- tetragonal Au4Ti4C3 [P4/mmm], (001) surface: r2SCAN r²SCAN adsorption energy of F -0.47 eV
- tetragonal AlHgPd2 [P4/mmm], (001) surface: r2SCAN r²SCAN adsorption energy of F 0.14 eV
- monoclinic Hf3C2O [C2/m], (310) surface: r2SCAN r²SCAN adsorption energy of F -3.045 eV